Computed values

crystal & space group & theory & remark & result \\
\hline
Ag2Ga2SeS3 & C2, No. 5 & r²SCAN & - & net magnetic moment 0.00 μB/formula unit \\
Li3AgI4 & Pmn2_1, No. 31 & r2SCAN+rVV10 & - & magnetic moment per formula unit 0.00 μB \\
Gd2Mo2O7 & Fd-3m, No. 227 & r²SCAN & the magnetic order is undecided & total magnetic moment 18.00 μB per formula unit \\
CdIn2SnSb4 & Pmn2_1, No. 31 & r2SCAN+rVV10 & - & magnetic moment 0.00 μB per formula unit \\